Computed values

Crystal, Space group, System, Functional, Remark, Result
Au1 F1 O1, "R-3, No. 148", holes, r²SCAN with spin–orbit coupling, "The holes are so heavy that they may hop rather than move in bands, which the calculation assumes", highest power factor over relaxation time (300 K) 5.5 ×10¹⁰ W/(m K² s); highest power factor over relaxation time (600 K) 5.4 ×10¹⁰ W/(m K² s); highest power factor over relaxation time (900 K) 4.9 ×10¹⁰ W/(m K² s)
ordered AgIn0.5Ga0.5Se2, "I-4, No. 82", holes, r²SCAN with spin–orbit coupling, "The undoped crystal's own electrons and holes change the coefficient by 10 μV/K or more up to 10¹⁸ per cm³ at 600 K and up to 10¹⁹ at 900 K, and the second set's often at heavier doping and lower temperature too. Those values, of which some even have their sign reversed, hang on the gap, and on giving electrons and holes the same relaxation time. r2SCAN usually makes a gap too narrow. HSE06 gives these bands a gap of 1.15 eV", "highest power factor over relaxation time (with a coefficient of at least 100 microvolt per K, 300 K) 8.3 ×10¹⁰ W/(m K² s)"
Bi1 N1 Nd2, "P4/nmm, No. 129", holes, r²SCAN with spin–orbit coupling, "The undoped crystal's own electrons and holes change the coefficient by 10 μV/K or more up to 10²⁰ per cm³ at 300 K, up to 10²¹ at 600 K and up to 10²¹ at 900 K, and the second set's often at heavier doping and lower temperature too. Those values, of which some even have their sign reversed, hang on the overlap, and on giving electrons and holes the same relaxation time. r2SCAN can close a real gap. In the DFT code and without spin-orbit coupling, HSE06 gives these bands no gap", highest power factor over relaxation time (300 K) 2.9 ×10¹⁰ W/(m K² s); highest power factor over relaxation time (600 K) 11 ×10¹⁰ W/(m K² s); highest power factor over relaxation time (900 K) 21 ×10¹⁰ W/(m K² s)
SrMgH4, Cmc21, holes, r²SCAN with spin–orbit coupling, -, "highest power factor over relaxation time (with a coefficient of at least 100 microvolt per K, 300 K) 3.8 ×10¹⁰ W/(m K² s); highest power factor over relaxation time (with a coefficient of at least 100 microvolt per K, 600 K) 20 ×10¹⁰ W/(m K² s)"
Au1 Ga1 O2, "R-3m, No. 166", conduction electrons, r²SCAN with spin–orbit coupling, "The undoped crystal's own electrons and holes change the coefficient by 10 μV/K or more up to 10¹⁸ per cm³ at 300 K, up to 10¹⁹ at 600 K and up to 10²⁰ at 900 K, and the second set's often at heavier doping and lower temperature too. Those values, of which some even have their sign reversed, hang on the gap, and on giving electrons and holes the same relaxation time. r2SCAN usually makes a gap too narrow. HSE06 gives these bands a gap of 0.94 eV", highest power factor over relaxation time (300 K) 2.9 ×10¹⁰ W/(m K² s); highest power factor over relaxation time (600 K) 7.6 ×10¹⁰ W/(m K² s); highest power factor over relaxation time (900 K) 13 ×10¹⁰ W/(m K² s)
Au2 S3 Sn1, "Cmc21, No. 36", holes, r²SCAN with spin–orbit coupling, -, highest power factor over relaxation time (300 K) 4.2 ×10¹⁰ W/(m K² s); highest power factor over relaxation time (600 K) 12 ×10¹⁰ W/(m K² s); highest power factor over relaxation time (900 K) 19 ×10¹⁰ W/(m K² s)
La2 S6 Sc1 Y1, "P21/c, No. 14", holes, HSE06 with spin–orbit coupling, -, highest power factor over relaxation time (300 K) 4.6 ×10¹⁰ W/(m K² s); highest power factor over relaxation time (600 K) 14 ×10¹⁰ W/(m K² s); highest power factor over relaxation time (900 K) 22 ×10¹⁰ W/(m K² s)
Cd4 O1 S3, "Pmn21, No. 31", holes, r²SCAN with spin–orbit coupling, "The undoped crystal's own electrons and holes change the coefficient by 10 μV/K or more up to 10¹⁸ per cm³ at 900 K, and the second set's often at heavier doping and lower temperature too. Those values hang on the gap, and on giving electrons and holes the same relaxation time. r2SCAN usually makes a gap too narrow. HSE06 gives these bands a gap of 1.77 eV", "highest power factor over relaxation time (with a coefficient of at least 100 microvolt per K, 300 K) 11 ×10¹⁰ W/(m K² s)"
In1 La1 O1 Se2, "P4/nmm, No. 129", holes, r²SCAN with spin–orbit coupling, "The undoped crystal's own electrons and holes change the coefficient by 10 μV/K or more up to 10¹⁸ per cm³ at 900 K, and the second set's often at heavier doping and lower temperature too. Those values hang on the gap, and on giving electrons and holes the same relaxation time. r2SCAN usually makes a gap too narrow. HSE06 gives these bands a gap of 1.59 eV", highest power factor over relaxation time (300 K) 4.6 ×10¹⁰ W/(m K² s); highest power factor over relaxation time (600 K) 15 ×10¹⁰ W/(m K² s); highest power factor over relaxation time (900 K) 26 ×10¹⁰ W/(m K² s)
pilsenite (Bi4Te3), "R-3m, No. 166", holes, r²SCAN with spin–orbit coupling, "The undoped crystal's own electrons and holes change the coefficient by 10 μV/K or more up to 10¹⁹ per cm³ at 300 K, up to 10²⁰ at 600 K and up to 10²⁰ at 900 K, and the second set's often at heavier doping and lower temperature too. Those values, of which some even have their sign reversed, hang on the overlap, and on giving electrons and holes the same relaxation time. r2SCAN can close a real gap", "highest power factor over relaxation time (with a coefficient of at least 100 microvolt per K, 300 K) 19 ×10¹⁰ W/(m K² s)"
O1 Se1 Sr1 Zn1, "P63mc, No. 186", conduction electrons, r²SCAN with spin–orbit coupling, -, "highest power factor over relaxation time (with a coefficient of at least 100 microvolt per K, 600 K) 5.7 ×10¹⁰ W/(m K² s); highest power factor over relaxation time (with a coefficient of at least 100 microvolt per K, 900 K) 11 ×10¹⁰ W/(m K² s)"
Ga1 In1 Mg1 Se4, "I-4, No. 82", conduction electrons, HSE06 with spin–orbit coupling, -, highest power factor over relaxation time (300 K) 1.8 ×10¹⁰ W/(m K² s); highest power factor over relaxation time (600 K) 5.0 ×10¹⁰ W/(m K² s); highest power factor over relaxation time (900 K) 8.8 ×10¹⁰ W/(m K² s)
O6 Sc2 W1, "P321, No. 150", conduction electrons, r²SCAN with spin–orbit coupling, -, highest power factor over relaxation time (300 K) 4.3 ×10¹⁰ W/(m K² s); highest power factor over relaxation time (600 K) 6.4 ×10¹⁰ W/(m K² s); highest power factor over relaxation time (900 K) 7.6 ×10¹⁰ W/(m K² s)
Al2 Ba3 S6, "C2/c, No. 15", holes, r²SCAN with spin–orbit coupling, -, highest power factor over relaxation time (300 K) 4.7 ×10¹⁰ W/(m K² s); highest power factor over relaxation time (600 K) 7.5 ×10¹⁰ W/(m K² s); highest power factor over relaxation time (900 K) 9.4 ×10¹⁰ W/(m K² s)
Ag1 Ga1 P2 S6, "C2, No. 5", conduction electrons, r²SCAN with spin–orbit coupling, -, "highest power factor over relaxation time (with a coefficient of at least 100 microvolt per K, 300 K) 2.4 ×10¹⁰ W/(m K² s); highest power factor over relaxation time (with a coefficient of at least 100 microvolt per K, 600 K) 10 ×10¹⁰ W/(m K² s)"
lithium hexafluoroniobate, "R-3, No. 148", conduction electrons, r²SCAN with spin–orbit coupling, "The electrons are so heavy that they may hop rather than move in bands, which the calculation assumes", highest power factor over relaxation time (300 K) 4.6 ×10¹⁰ W/(m K² s); highest power factor over relaxation time (600 K) 3.0 ×10¹⁰ W/(m K² s); highest power factor over relaxation time (900 K) 2.2 ×10¹⁰ W/(m K² s)
La3Ga5SnO14, P321, electrons, HSE06 with spin–orbit coupling, -, highest power factor over relaxation time (300 K) 2.6 ×10¹⁰ W/(m K² s); highest power factor over relaxation time (600 K) 7.2 ×10¹⁰ W/(m K² s); highest power factor over relaxation time (900 K) 13 ×10¹⁰ W/(m K² s)
barium tantalum oxynitride, "P4/mmm, No. 123", holes, r²SCAN with spin–orbit coupling, "The undoped crystal's own electrons and holes change the coefficient by 10 μV/K or more up to 10¹⁹ per cm³ at 900 K, and the second set's often at heavier doping and lower temperature too. Those values hang on the gap, and on giving electrons and holes the same relaxation time. r2SCAN usually makes a gap too narrow. HSE06 gives these bands a gap of 1.43 eV", "highest power factor over relaxation time (with a coefficient of at least 100 microvolt per K, 300 K) 7.7 ×10¹⁰ W/(m K² s)"
Ag1 As1 Pt1 S2, "Cmc21, No. 36", holes, HSE06 with spin–orbit coupling, -, highest power factor over relaxation time (300 K) 3.7 ×10¹⁰ W/(m K² s); highest power factor over relaxation time (600 K) 11 ×10¹⁰ W/(m K² s); highest power factor over relaxation time (900 K) 21 ×10¹⁰ W/(m K² s)
Be1 Se4 Zn3, "I-42m, No. 121", holes, r²SCAN with spin–orbit coupling, -, highest power factor over relaxation time (300 K) 7.2 ×10¹⁰ W/(m K² s); highest power factor over relaxation time (600 K) 27 ×10¹⁰ W/(m K² s); highest power factor over relaxation time (900 K) 54 ×10¹⁰ W/(m K² s)
Ba3MgNb2O9, P-3m1, electrons, HSE06 with spin–orbit coupling, -, highest power factor over relaxation time (300 K) 22 ×10¹⁰ W/(m K² s); highest power factor over relaxation time (600 K) 53 ×10¹⁰ W/(m K² s); highest power factor over relaxation time (900 K) 75 ×10¹⁰ W/(m K² s)
Cu2 Te4 W1, "I-42m, No. 121", conduction electrons, HSE06 with spin–orbit coupling, -, highest power factor over relaxation time (300 K) 17 ×10¹⁰ W/(m K² s); highest power factor over relaxation time (600 K) 37 ×10¹⁰ W/(m K² s); highest power factor over relaxation time (900 K) 48 ×10¹⁰ W/(m K² s)
F6 Rh1 Sc1, "R-3, No. 148", conduction electrons, HSE06 with spin–orbit coupling, -, highest power factor over relaxation time (300 K) 37 ×10¹⁰ W/(m K² s); highest power factor over relaxation time (600 K) 57 ×10¹⁰ W/(m K² s); highest power factor over relaxation time (900 K) 63 ×10¹⁰ W/(m K² s)
ordered Cd0.5Zn0.5S, "Pmc21, No. 26", conduction electrons, r²SCAN with spin–orbit coupling, -, highest power factor over relaxation time (300 K) 1.7 ×10¹⁰ W/(m K² s); highest power factor over relaxation time (600 K) 4.7 ×10¹⁰ W/(m K² s); highest power factor over relaxation time (900 K) 8.4 ×10¹⁰ W/(m K² s)